First-principles data

We ran PBEsol on trigonal Ir2Ni (space group P-3m1, no. 164) and found that its magnetic moment is 0.03 μB per atom. We ran r2SCAN on Co2Ni3As2 (space group Ibam) and found that its field gradient Vzz (Co) is 3.42 ×10²¹ V/m², its field gradient's asymmetry (Co) is 0.86, its quadrupole coupling size (Co) is 34.7 MHz, its highest NQR line (Co) is 6.86 MHz, its field gradient Vzz (As) is -7.06 ×10²¹ V/m² and its field gradient's asymmetry (As) is 0.40. When trigonal ZrVI6 (space group P-31m, no. 162) is calculated with LDA, the magnetic moment is 0.31 μB per atom. When monoclinic Tl(HF)2(AsF6) (space group C2/m, no. 12) is calculated with HSE06, the calculated least direct gap is 6.78 eV, the calculated band gap with spin-orbit coupling is 6.24 eV and the calculated least direct gap with spin-orbit coupling is 6.72 eV. We ran r2SCAN on monoclinic Bi2(SO4)3 (space group C2/c, no. 15) and found that its hole Frohlich coupling is 9.89 and its mean longitudinal polar phonon is 44 meV. We ran r2SCAN on monoclinic Y5GaS5 (space group C2/m, no. 12) and found that its band centre from the Fermi level (filled shells, S 3p) is -3.88 eV. When orthorhombic Sc2Ni3B6 (space group Cmmm, no. 65) is calculated with r2SCAN, the bulk modulus is 213 GPa. We ran r2SCAN on tetragonal Sr4OSe3 (space group P4/mmm, no. 123) and found that its electron effective mass is 0.45 electron masses. When TaCo9Al2 (space group P4/mmm) is calculated with r2SCAN, the site moments (Ta) is -0.22 μB and the site moments (Al) is -0.05 μB. We ran HSE06 with spin–orbit coupling on a Zn0.875Mg0.125Se0.9375Te0.0625/AlPSb (18.75% Sb) heterostructure on GaAs(110) (remark: this method failed a lab check: barrier for electrons) and found that its electron barrier from the first layer into the second is -0.085 eV. When rhombohedral COS (space group R3m, no. 160) is calculated with r2SCAN and r2SCAN+rVV10 (remark: signs depend on the cell's orientation), the ions' part of the Pockels coefficient (r51) is 2.14 pm/V, the ions' part of the Pockels coefficient (r13) is -0.40 pm/V, the ions' part of the Pockels coefficient (r22) is 0.05 pm/V and the ions' part of the Pockels coefficient (r33) is 0.21 pm/V. We ran r2SCAN+rVV10 on tetragonal Tl9ScTe6 (space group I4/m, no. 87) and found that its formation energy is -0.52 eV per atom.